formula, case, theory, remark, maximum power factor per unit relaxation time (PF/τ) at 300 K [×10¹⁰ W/(m K² s)], maximum power factor per unit relaxation time (PF/τ) at 600 K [×10¹⁰ W/(m K² s)], maximum power factor per unit relaxation time (PF/τ) at 900 K [×10¹⁰ W/(m K² s)]
naldrettite (Pd2Sb), hole carriers, r2SCAN+SOC, "The undoped crystal's own electrons and holes change the coefficient by 10 μV/K or more up to 10²¹ per cm³ at 300 K, up to 10²¹ at 600 K and up to 10²¹ at 900 K, and the second set's often at heavier doping and lower temperature too. Those values, of which some even have their sign reversed, hang on the overlap, and on giving electrons and holes the same relaxation time. HSE06 gives these bands no gap", 0.00082, 0.85, 3.1